Calculations on La2Cu2Zn3 (C2/m) with DFT-r2SCAN yield a resistivity times mean free path along worst axis of 22.5 ×10⁻¹⁶ Ω m².
With r2SCAN+rVV10, we obtain for SnPb$_{2}$S$_{4}$ (No. 65) an electron mass (along c) of 0.28 m_e, an electron mass (along b) of 0.62 m_e and an electron mass (along a) of 0.83 m_e.
With r2SCAN+U+rVV10, we obtain for Na2AgCrBr6 (R3) an energy above hull of 44 meV/atom and a density of 4.32 g/cm³.
Calculations on La6IrPt3 (P21/c) with DFT-r2SCAN yield an energy of formation of -0.96 eV/atom.
Calculations on Zn$_{2}$Ca$_{2}$GeSi (No. 187) with DFT-r2SCAN yield a permittivity at 633 nm (ε1) of 18 and a permittivity at 633 nm (ε2) of 25.
Calculations on Cr$_{4}$Ga$_{2}$O$_{9}$ (No. 165) with r2SCAN+U yield a mean electron mass of 3.70 m_e.
With DFT-r2SCAN, we obtain for montebrasite (LiAlPO$_{5}$H) an electrons per atom (filled shells, O 2p) of 5.1 and a band centre from the valence band top (filled shells, O 2p) of -2.91 eV.
Calculations on Ga$_{4}$CuPt (No. 123) with LAK yield a density of states within about 0.2 eV of the Fermi level of 0.311 states/eV per atom.